Cr8Rh (I4/mmm); r2SCAN+rVV10; unit-cell volume 208.9 Å³; number of atoms in the cell 18
SrPb2Te3 (P-3m1); SCAN+rVV10; cell volume V 211.5 Å³; number of formula units Z 1
cerium(III) vanadate (CeVO4) (I41/amd); PBE; unit-cell volume (Z = 4) 352.1 Å³; volume per atom 14.67 Å³
Li2MgO2 (P-3m1); r2SCAN; cell volume V 42.05 Å³; number of atoms in the cell 5
AgLi2LaP2 (P-3m1); PBEsol; cell volume 104.5 Å³; number of atoms in the cell 6
ThMn2Si2 (I4/mmm); r2SCAN; unit cell volume 176.5 Å³; number of formula units Z 2; volume per atom 17.65 Å³
PbAuCl6 (C2/m); r2SCAN+rVV10; unit cell volume 425.6 Å³; number of atoms in the cell 16
half-Heusler ZrRuTe; r2SCAN+rVV10; unit cell volume (12 atoms) 246.8 Å³; volume per atom 20.57 Å³
AlCo3Pt2 (P2/m); r2SCAN (remark: doubtful: the cell isn't fully relaxed); unit cell volume 79.14 Å³; number of formula units Z 1; volume per atom 13.19 Å³
ScHf2PtGeSi (Cmcm); r2SCAN; conventional cell volume 443.8 Å³; number of formula units Z 4; volume per atom 18.49 Å³
Er2LuC2 (I41/amd); r2SCAN; cell volume 1554 Å³; number of atoms in the cell 80
carborundum (SiC) (P3m1); MEAM (force field); unit cell volume 103.5 Å³; number of atoms in the cell 10
MgCdZn2O4 (R3m); PBEsol; unit cell volume (hexagonal axes) 308.2 Å³; number of formula units Z 3; volume per atom 12.84 Å³
ordered Mg0.5Zn0.5O (C2/m); PET-MAD-S 1.6 (machine-learned potential); cell volume V (16 atoms) 152.4 Å³
zinc tin nitride (ZnSnN2) (R3m); PBEsol; conventional cell volume (hexagonal axes) 162.4 Å³; number of atoms in the cell 12
KCaI2Br (Cmcm); r2SCAN; volume of the unit cell (Z = 4) 756.6 Å³